Simulation summary

When NbPt5Cu intermetallic (#123) is calculated with r2SCAN, the partial DOS of Nb 4d states at E_F per eV and Nb atom is 0.32, the partial DOS of Pt 5d states at E_F per eV and Pt atom is 0.95 and the partial DOS of Cu 3d states at E_F per eV and Cu atom is 0.64.
When ZrMn4Al (F-43m) is calculated with r2SCAN, the partial DOS of Zr 4d states at E_F per eV and Zr atom is 0.63, the partial DOS of Mn 3d states at E_F per eV and Mn atom is 0.67 and the partial DOS of Al 3p states at E_F per eV and Al atom is 0.31.
When Sr2Pd6Ge (strontium palladium germanide) (#164) is calculated with r2SCAN, the partial DOS of Sr 4d states at E_F per eV and Sr atom is 0.24, the partial DOS of Pd 4d states at E_F per eV and Pd atom is 0.13, the partial DOS of Ge 4s states at E_F per eV and Ge atom is 0.060 and the partial DOS of Ge 4p states at E_F per eV and Ge atom is 0.33.
We ran r2SCAN on Ga2PdPt2ZnZr3 (#38) and found that its partial DOS of Zr 4d states at E_F per eV and Zr atom is 0.49, its partial DOS of Pd 4d states at E_F per eV and Pd atom is 0.11, its partial DOS of Pt 5d states at E_F per eV and Pt atom is 0.14, its partial DOS of Zn 3d states at E_F per eV and Zn atom is 0.006, its partial DOS of Ga 4s states at E_F per eV and Ga atom is 0.021 and its partial DOS of Ga 4p states at E_F per eV and Ga atom is 0.24.
We ran r2SCAN on LaAu2Al intermetallic (#166) and found that its partial DOS of La 5d states at E_F per eV and La atom is 1.11, its partial DOS of La 4f states at E_F per eV and La atom is 0.12, its partial DOS of Au 5d states at E_F per eV and Au atom is 0.092 and its partial DOS of Al 3p states at E_F per eV and Al atom is 0.84.
We ran r2SCAN on ordered Mg0.5Zn0.5Ga3 (#123) and found that its partial DOS of Zn 3d states at E_F per eV and Zn atom is 0.011, its partial DOS of Ga 4s states at E_F per eV and Ga atom is 0.11 and its partial DOS of Ga 4p states at E_F per eV and Ga atom is 0.24.
When Y2Co2SiC (Immm) is calculated with r2SCAN, the partial DOS of Y 4d states at E_F per eV and Y atom is 0.20, the partial DOS of Co 3d states at E_F per eV and Co atom is 0.22, the partial DOS of Si 3p states at E_F per eV and Si atom is 0.11 and the partial DOS of C 2p states at E_F per eV and C atom is 0.076.
We ran r2SCAN on BaCuGa3 intermetallic (#63) and found that its partial DOS of Ba 5d states at E_F per eV and Ba atom is 0.44, its partial DOS of Cu 3d states at E_F per eV and Cu atom is 0.11, its partial DOS of Ga 4s states at E_F per eV and Ga atom is 0.056 and its partial DOS of Ga 4p states at E_F per eV and Ga atom is 0.35.
When WNi2Ir intermetallic (#59) is calculated with r2SCAN, the partial DOS of W 5d states at E_F per eV and W atom is 0.74, the partial DOS of Ni 3d states at E_F per eV and Ni atom is 0.64 and the partial DOS of Ir 5d states at E_F per eV and Ir atom is 0.63.
When Hf3Pd4 intermetallic (#148) is calculated with r2SCAN, the partial DOS of Hf 5d states at E_F per eV and Hf atom is 0.74 and the partial DOS of Pd 4d states at E_F per eV and Pd atom is 0.15.
When Ag2Zn4Al3 (P3m1) is calculated with r2SCAN, the partial DOS of Ag 4d states at E_F per eV and Ag atom is 0.040, the partial DOS of Zn 3d states at E_F per eV and Zn atom is 0.010 and the partial DOS of Al 3p states at E_F per eV and Al atom is 0.26.
We ran r2SCAN on Mg2Zr2C (magnesium zirconium carbide) (#166) and found that its partial DOS of Zr 4d states at E_F per eV and Zr atom is 0.55 and its partial DOS of C 2p states at E_F per eV and C atom is 0.10.
We ran r2SCAN on VMo8 intermetallic (#139) and found that its partial DOS of V 3d states at E_F per eV and V atom is 0.52 and its partial DOS of Mo 4d states at E_F per eV and Mo atom is 0.37.
We ran r2SCAN on Mg5Zr7 intermetallic (#8) and found that its partial DOS of Zr 4d states at E_F per eV and Zr atom is 0.91.
We ran r2SCAN on Y3Ir2Ga2 intermetallic (#57) and found that its partial DOS of Y 4d states at E_F per eV and Y atom is 0.61, its partial DOS of Ir 5d states at E_F per eV and Ir atom is 0.28, its partial DOS of Ga 4s states at E_F per eV and Ga atom is 0.023 and its partial DOS of Ga 4p states at E_F per eV and Ga atom is 0.43.
We ran r2SCAN on Ba2Pd4AuIn3 intermetallic (#115) and found that its partial DOS of Ba 5d states at E_F per eV and Ba atom is 0.48, its partial DOS of Pd 4d states at E_F per eV and Pd atom is 0.19, its partial DOS of Au 5d states at E_F per eV and Au atom is 0.079, its partial DOS of In 5s states at E_F per eV and In atom is 0.074 and its partial DOS of In 5p states at E_F per eV and In atom is 0.70.
We ran r2SCAN on ScHfZrIn intermetallic (#129) and found that its partial DOS of Sc 3d states at E_F per eV and Sc atom is 1.07, its partial DOS of Hf 5d states at E_F per eV and Hf atom is 0.87, its partial DOS of Zr 4d states at E_F per eV and Zr atom is 0.89, its partial DOS of In 5s states at E_F per eV and In atom is 0.028 and its partial DOS of In 5p states at E_F per eV and In atom is 0.31.
When CaYAuSe3 (calcium yttrium gold selenide) (#11) is calculated with r2SCAN, the partial DOS of Ca 3d states at E_F per eV and Ca atom is 0.003, the partial DOS of Y 4d states at E_F per eV and Y atom is 0.002, the partial DOS of Au 5d states at E_F per eV and Au atom is 0.012 and the partial DOS of Se 4p states at E_F per eV and Se atom is 0.011.
We ran r2SCAN on TbRu4P12 (terbium ruthenium phosphide) (#204) and found that its partial DOS of Tb 5d states at E_F per eV and Tb atom is 0.072, its partial DOS of Ru 4d states at E_F per eV and Ru atom is 0.21 and its partial DOS of P 3p states at E_F per eV and P atom is 0.23.
We ran r2SCAN on AsGeMo (#12) and found that its partial DOS of Mo 4d states at E_F per eV and Mo atom is 0.25, its partial DOS of Ge 4s states at E_F per eV and Ge atom is 0.007, its partial DOS of Ge 4p states at E_F per eV and Ge atom is 0.038, its partial DOS of As 4s states at E_F per eV and As atom is 0.006 and its partial DOS of As 4p states at E_F per eV and As atom is 0.023.
We ran r2SCAN on Ca3GaAl3 intermetallic (#12) and found that its partial DOS of Ca 3d states at E_F per eV and Ca atom is 0.41, its partial DOS of Ga 4s states at E_F per eV and Ga atom is 0.019, its partial DOS of Ga 4p states at E_F per eV and Ga atom is 0.29 and its partial DOS of Al 3p states at E_F per eV and Al atom is 0.59.
We ran r2SCAN on Mg3Pd3Ga8 intermetallic (#71) and found that its partial DOS of Pd 4d states at E_F per eV and Pd atom is 0.16, its partial DOS of Ga 4s states at E_F per eV and Ga atom is 0.052 and its partial DOS of Ga 4p states at E_F per eV and Ga atom is 0.33.
When Mg2IrIn3 (P63/mmc) is calculated with r2SCAN, the partial DOS of Ir 5d states at E_F per eV and Ir atom is 0.57, the partial DOS of In 5s states at E_F per eV and In atom is 0.066 and the partial DOS of In 5p states at E_F per eV and In atom is 0.42.
When BaPt2Sb2 (barium platinum antimonide) (#11) is calculated with r2SCAN, the partial DOS of Ba 5d states at E_F per eV and Ba atom is 0.46, the partial DOS of Pt 5d states at E_F per eV and Pt atom is 0.40, the partial DOS of Sb 5s states at E_F per eV and Sb atom is 0.066 and the partial DOS of Sb 5p states at E_F per eV and Sb atom is 0.52.
We ran r2SCAN on TaPt2 intermetallic (#63) and found that its partial DOS of Ta 5d states at E_F per eV and Ta atom is 0.50 and its partial DOS of Pt 5d states at E_F per eV and Pt atom is 0.14.
When Zr2AgGa3 intermetallic (#8) is calculated with r2SCAN, the partial DOS of Zr 4d states at E_F per eV and Zr atom is 0.72, the partial DOS of Ag 4d states at E_F per eV and Ag atom is 0.065, the partial DOS of Ga 4s states at E_F per eV and Ga atom is 0.014 and the partial DOS of Ga 4p states at E_F per eV and Ga atom is 0.13.
We ran r2SCAN on MgRu2Si2 (I4/mmm) and found that its partial DOS of Ru 4d states at E_F per eV and Ru atom is 0.34 and its partial DOS of Si 3p states at E_F per eV and Si atom is 0.092.
We ran r2SCAN on La2Pt4Al3Si (lanthanum platinum aluminum silicide) (#115) and found that its partial DOS of La 5d states at E_F per eV and La atom is 0.72, its partial DOS of La 4f states at E_F per eV and La atom is 0.074, its partial DOS of Pt 5d states at E_F per eV and Pt atom is 0.31, its partial DOS of Al 3p states at E_F per eV and Al atom is 0.53 and its partial DOS of Si 3p states at E_F per eV and Si atom is 0.23.
We ran r2SCAN on RhPt2Zn3 (P4/mmm) and found that its partial DOS of Rh 4d states at E_F per eV and Rh atom is 0.26, its partial DOS of Pt 5d states at E_F per eV and Pt atom is 0.18 and its partial DOS of Zn 3d states at E_F per eV and Zn atom is 0.008.
We ran r2SCAN on ordered W0.75Mo0.25 (#71) and found that its partial DOS of W 5d states at E_F per eV and W atom is 0.32 and its partial DOS of Mo 4d states at E_F per eV and Mo atom is 0.41.
We ran r2SCAN on LaRh2GaP (lanthanum rhodium gallium phosphide) (#129) and found that its partial DOS of La 5d states at E_F per eV and La atom is 0.73, its partial DOS of La 4f states at E_F per eV and La atom is 0.091, its partial DOS of Rh 4d states at E_F per eV and Rh atom is 0.64, its partial DOS of Ga 4s states at E_F per eV and Ga atom is 0.046, its partial DOS of Ga 4p states at E_F per eV and Ga atom is 0.65 and its partial DOS of P 3p states at E_F per eV and P atom is 0.42.
When CoNi2Zn8 intermetallic (#71) is calculated with r2SCAN, the partial DOS of Co 3d states at E_F per eV and Co atom is 0.49, the partial DOS of Ni 3d states at E_F per eV and Ni atom is 0.32 and the partial DOS of Zn 3d states at E_F per eV and Zn atom is 0.006.